## V2Si [I422]
DFT (r2SCAN) results
ρ: 5.43 g/cm^3
energy relative to competing phases: 131 meV/atom
cohesive energy: 5.12 eV atom⁻¹
density of states at the Fermi level: 0.82 per eV per atom
measured: V2Si (phase not stated): density 5.48 g/cm³ (288 to 298 K)

## GeSiH6Br2 [Pc, no. 7]
r²SCAN+D4 results
cell volume per atom: 17 Å³ per atom

## SrMg2NiAs2 [P2/c, no. 13], NSP calculation
DFT (r2SCAN) results
ρ: 4.61 g/cm^3
cohesive energy: 3.27 eV atom⁻¹
density of states at the Fermi level: 0.129 per eV per atom

## Th2OsTe [P63/mmc, no. 194]
DFT (PBE) results
ρ: 11.04 g/cm^3
energy relative to competing phases: -150 meV/atom
cohesive energy: 6.68 eV atom⁻¹
density of states at the Fermi level: 0.30 per eV per atom

## Na3YBi2 [P-3m1]
DFT (r2SCAN) results
ρ: 5.70 g/cm^3
energy relative to competing phases: 81 meV/atom
cohesive energy: 2.62 eV atom⁻¹

## YAlN2 [P3m1, no. 156], under biaxial strain of +1% in the (0001) plane
DFT (PBEsol) results
S-wave velocity of the polycrystalline material: 3.224 km/s
Debye temperature (elastic): 445.7 K

## ScFe6Pt6 [C2/m, no. 12]
DFT (r2SCAN) results
cell volume per atom: 14 Å³ per atom

## GaAlN2 [P3m1, no. 156], Pb_{Ga} (site 1 of 2), dopant: Pb, 25%
PBE0 results
remark: doubtful: the moment doesn't fit the electron count, so bands are partly filled on this k-mesh
total spin magnetic moment of the cell: 0.520 μB
largest on-site spin moment: 0.192 μB

## Ti2AsPCl2 [Pm, no. 6], 2D sheet, layer count 1
PBE+D3(BJ) results
energy of cleavage: 0.4 J m⁻²

## CsPt2P2 [C2/m]
DFT (r2SCAN) results
magnetic moment per atom: 0.0 Bohr magnetons per atom

## RbFeF4 [P4/mmm, no. 123]
DFT (r2SCAN) results
bulk modulus B: 56 GPa

## WMoS4, 2D sheet
GLLB-SC results
calculated bandgap energy: 2.5 eV